{"formula": "HfTi2Ir2In3", "sg": "Amm2, #38", "xc": "DFT-r2SCAN", "elastic constant (C44) [GPa]": 62.9, "elastic constant (C55) [GPa]": 76.6, "elastic constant (C66) [GPa]": 79.9}
{"formula": "CaPdGa6", "sg": "P4/mmm, #123", "xc": "DFT-r2SCAN", "nearest neighbours (Ga–Ga) [Å]": 2.42, "nearest neighbours (Pd–Ga) [Å]": 2.56, "nearest neighbours (Ca–Ga) [Å]": 3.28}
{"formula": "CsPbF5", "sg": "Imma, #74", "xc": "DFT-r2SCAN", "electron density of states mass [m_e]": 0.96, "effective density of conduction states at 300 K [per cm³]": 2.3e+19, "distance to the next conduction band [eV]": 1.41, "hole mass [m_e]": 7.9, "hole density of states mass [m_e]": 12, "effective density of valence states at 300 K [per cm³]": 1.1e+21}
{"formula": "PrAgAl2 (11-26) surface", "sg": "R-3m, #166", "xc": "DFT-r2SCAN", "work function [eV]": 3.55}
{"formula": "Y4As2TeSe", "sg": "P2/m, #10", "xc": "r²SCAN+rVV10", "shear modulus [GPa]": 49.8, "Young's modulus [GPa]": 123, "Poisson ratio": 0.24, "density [g/cm³]": 5.81, "hydrostatic bulk modulus [GPa]": 78.3, "universal anisotropy index": 0.97}
{"formula": "monoclinic ZrO2", "sg": "P21/c", "case": "Sc on Zr's site next to Si on Zr's site", "xc": "DFT-HSE06", "binding energy (positive if they attract) (Fermi level at mid-gap) [eV]": 0.26, "binding energy (positive if they attract) (between neutral defects) [eV]": 0.55}
{"formula": "NpBr2Cl3", "sg": "Imm2, #44", "xc": "r²SCAN+rVV10", "formation energy [eV/atom]": -1.56}
{"formula": "CaTl2I4", "sg": "C2/m, #12", "xc": "SevenNet-l3i5 (machine-learned potential)", "remark": "without LO-TO splitting", "highest zone-center phonon frequency [cm-1]": 152}
{"formula": "Ba2NiPd3Sn4", "sg": "P-4m2, #115", "xc": "DFT-r2SCAN", "nearest neighbours (Ni–Sn) [Å]": 2.64, "nearest neighbours (Pd–Sn) [Å]": 2.64, "nearest neighbours (Ba–Ni) [Å]": 3.54}
{"formula": "cubic MgSe2(110)/cubic perovskite RbCaF3(110) stack, lattice match 3", "xc": "r²SCAN+rVV10", "work of separation [J/m²]": 1.20, "shortest distance across [Å]": 1.89, "interface dipole [eV]": 0.997}
{"formula": "SnHgZn3S3Te2", "sg": "Cm", "xc": "MACE-MPA-0+D3(BJ) (machine-learned potential)", "lowest optical phonon at the zone centre (negative if imaginary) [cm⁻¹]": 21.67}
{"formula": "Y2VB6", "sg": "P6/mmm, #191", "xc": "DFT-r2SCAN", "elastic constant (C11) [GPa]": 377, "elastic constant (C12) [GPa]": 55.8, "elastic constant (C13) [GPa]": 103, "elastic constant (C33) [GPa]": 324, "elastic constant (C44) [GPa]": 175}
{"formula": "Fr3CaMn2F9", "sg": "P-3m1, #164", "xc": "r²SCAN+U", "mean electron effective mass [m_e]": 0.41}
{"formula": "MgCu2SiSe4", "sg": "Pmn2_1, #31", "case": "+6.75% shear strain between [010] and [100]", "xc": "DFT-PBEsol", "remark": "doubtful", "static dielectric constant": 10.6}
{"formula": "Sc6SnP2S3", "sg": "C2/m, #12", "xc": "DFT-r2SCAN", "reflectance (450 nm) [%]": 34, "reflectance (550 nm) [%]": 37, "reflectance (633 nm) [%]": 39, "reflectance (650 nm) [%]": 38}
{"formula": "WC-type ZrTe(10-10)/hexagonal Mo2GaC(0001) stack", "xc": "r²SCAN+rVV10", "work of separation [J/m²]": 2.28, "shortest distance across [Å]": 2.69, "contact potential [eV]": -0.17}
{"formula": "PdTiO4", "sg": "I41md", "case": "Ni on Ti's site", "xc": "r²SCAN with HSE06 band edges", "remark": "further charges may be stable", "transition level above valence band (0/-1) [eV]": 1.26, "transition level below conduction band (0/-1) [eV]": 0.90, "transition level above valence band (-1/-2) [eV]": 1.42, "transition level below conduction band (-1/-2) [eV]": 0.74}
{"formula": "Tl3US4", "sg": "Cmmm, #65", "xc": "r²SCAN+rVV10", "mean Bader basin volume (Tl) [Å³]": 30.4, "mean Bader basin volume (U) [Å³]": 19.1, "mean Bader basin volume (S) [Å³]": 28.1}
{"formula": "EuFeOsP2", "sg": "I-4m2, #119", "xc": "DFT-r2SCAN", "volume [Å³/atom]": 17.2}
{"formula": "NaAgGa2Te4", "sg": "I-4, #82", "case": "-1.5% biaxial strain in the (001) plane", "xc": "PET-OMat-S (machine-learned potential)", "volume [Å³/atom]": 33.2}
{"formula": "2H-indium arsenide", "case": "+1.6% uniaxial strain along [0001]", "experiment": "unstrained InAs (F-43m): density 5.68 g/cm³ (300 K); unstrained InAs (wurtzite, P63mc): a = 4.274 Å", "xc": "DFT-r2SCAN", "lattice constant a [Å]": 4.297, "lattice constant c [Å]": 7.196, "density [g/cm³]": 5.477, "mean distance to the nearest neighbour [Å]": 2.647, "shortest distance from As to its first shell of neighbours [Å]": 2.647, "longest distance from As to its first shell of neighbours [Å]": 2.674}
{"formula": "MnRh2O4", "sg": "Fd-3m, #227", "case": "at 600 K", "xc": "r²SCAN+U", "cubic forces at classical thermal displacements percent of harmonic": 21, "four phonon percent of heat carrying phonons scattering": 11, "tunnelling percent of conductivity": 2}
{"formula": "antifluorite sodium sulfide", "sg": "Fm-3m, #225", "experiment": "formation enthalpy -364.8 kJ/mol (298 K)", "xc": "revPBE+D3", "formation energy [eV/atom]": -1.18}
{"formula": "CaMgCu (100) surface", "sg": "P4/nmm, #129", "case": "12.7 Å film", "xc": "PET-OMat-S (machine-learned potential)", "surface energy [J/m2]": 0.67}